ULi$_4$O$_5$ in I4/m, H in an interstitial position, in the growth that favours it most | r2SCAN with HSE06 band edges | defect formation energy at mid-gap: 0.44 eV
Sc$_3$C$_2$Ge in P6$_3$/mmc, -0.75% biaxial strain in the (11-20) plane | r2SCAN | D(E) averaged from about 0.4 eV below to about 0.4 eV above E$_F$: 0.579 states/eV per atom | elastic strain energy: 0.632 meV/atom | half-trace of the in-plane stress tensor (compression negative): -1.089 GPa
ScMgPd2Al4 in Amm2 | r2SCAN | R(450 nm): 57 % | R(550 nm): 54 % | R(633 nm): 55 % | R(650 nm): 55 %
Ni$_3$Si$_4$O$_{14}$ in P$\bar{1}$ | r2SCAN+U | calculated energy gap: 1.0 eV
Sc$_5$LaO$_9$ in Cm | HSE06 | calculated min. direct gap: 4.976 eV
VTiCl$_6$ in P$\bar{3}$1m | r2SCAN+U+rVV10 | net magnetization: 0.0 μB per atom
RhNiCoCr in Pmmm | r2SCAN (remark: metallic, and in good metals electrons carry most of the heat) | K/G: 1.58 | longitudinal speed of sound: 6.02 km/s | transverse acoustic velocity: 3.53 km/s | Debye velocity: 3.91 km/s | θ$_D$: 507 K | κ$_{ph}$,min: 1.4 W/m-K
amorphous As$_{38}$Ge$_{13}$Te$_{49}$ | HSE06 (remark: a learned potential made the glass) | calculated band gap (tail states excluded): 1.401 eV